Calculated properties

| compound | symmetry | method | result |
|---|---|---|---|
| VK₃O₂S₂ | P2₁/c, #14 | r2SCAN | formation energy relative to the convex hull 0.0 meV/atom; E_coh per atom 4.28 eV/atom; D_calc 2.31 g/cm^3 |
| Gd₂BaTe₄ | Pnma, #62 | r2SCAN+rVV10 | bulk modulus B 43 GPa |